Simulation summary

compound; space group; case; functional; remark; result
tetragonal GaGeNaO₄; I4̄; -; PBEsol+D3(BJ); doubtful: it relaxed to a cell whose proportions differ from the given one's by over 8%; "hole mass (harmonic mean over directions) 1.234 m_e; shear modulus (Hill average) 22.51 GPa; Young's modulus (Hill average) 58.06 GPa; elastic constant C11 111.8 GPa; elastic constant C12 30.90 GPa"
orthorhombic tridymite (SiO2); C2221; -; N12; doubtful; hole mass (harmonic mean over directions) 2.064 m_e
orthorhombic CsKTe₃; Cmc2₁; -; HSE; doubtful; hole mass (harmonic mean over directions) 1.305 m_e
cubic H₆Rb₂Si; Fm3̄m; (111) biaxial strain, ε_∥ = -3%, ε_⊥ = 0; GGA-PBEsol; doubtful: two programs disagree under PBEsol; hole mass (harmonic mean over directions) 1.129 m_e
GeSi9; R3m; -; GFN1-xTB (tight binding); -; hole mass (harmonic mean over directions) 0.288 m_e
Y3CuO6; P2/m; -; AM05; -; hole mass (harmonic mean over directions) 1.156 m_e
tetragonal Be₂Hg₂MgTe₅; I4̄m2; -; GGA-PBEsol; -; "hole mass (harmonic mean over directions) 0.196 m_e; shear modulus (Hill average) 18.19 GPa; Young's modulus (Hill average) 48.35 GPa; elastic constant C11 75.34 GPa; elastic constant C12 24.52 GPa"
orthorhombic Be₂Cd₃Te₅; Imm2; -; GGA-PBEsol; -; "hole mass (harmonic mean over directions) 0.240 m_e; shear modulus (Hill average) 20.39 GPa; Young's modulus (Hill average) 53.52 GPa; Poisson's ratio (Hill average) 0.312; longitudinal speed of sound in a polycrystal 3.612 km/s"